Computed values

r²SCAN predicts that hexagonal zinc sulphide has a relative total energy (P3m1 phase taken as zero) of 1.77 meV per atom.